Task: estimate the BEEF-vdW result for PbSi6CGe6 [Cm, No. 8].
Answer: unit cell volume (Z = 2) 591.9 Å³ and volume per atom 21.14 Å³

Task: estimate the MACE-MPA-0 (machine-learned potential) result for Sn2Hf2O [P4/mmm, No. 123].
Answer: unit cell volume 100.9 Å³ and number of atoms in the cell 5

Task: estimate the r2SCAN result for TaVAl6 [Amm2].
Answer: unit cell volume 723.0 Å³ and number of formula units Z 6

Q: What does r2SCAN give for ilmenite-type MgSnO3 [R-3]?
A: The unit cell volume (hexagonal axes, 30 atoms) is 337.4 Å³.

Q: What does optB88-vdW give for Cu3Pt [Pm-3m, No. 221]?
A: The unit cell volume (Z = 1) is 51.84 Å³.

Q: What does r2SCAN give for Al4HfC4 [P-3m1, No. 164]?
A: The unit cell volume is 210.1 Å³, the number of atoms in the cell is 18 and the volume per atom is 11.67 Å³.

Q: What does r2SCAN give for ThZn2 [P6/mmm]?
A: The unit cell volume (3 atoms) is 64.29 Å³.

Task: estimate the PET-OMAD-S (machine-learned potential) result for ZnAg3 [Fm-3m, No. 225].
Answer: unit cell volume (Z = 4) 255.4 Å³ and volume per atom 15.96 Å³

Q: What does r2SCAN give for CuLi5O2S [P4/mmm, No. 123]?
A: The unit cell volume (9 atoms) is 111.2 Å³.

Task: estimate the r2SCAN result for In2Au5Sb2 [P-1, No. 2].
Answer: unit cell volume (9 atoms) 205.6 Å³ and volume per atom 22.84 Å³

Q: What does EAM (force field) give for AlNi5 [Cmmm, No. 65]?
A: The unit cell volume (Z = 2) is 139.5 Å³.

Task: estimate the MACE-MPA-0 (machine-learned potential) result for BiPbSbO6 [P312, No. 149].
Answer: unit cell volume (9 atoms) 144.8 Å³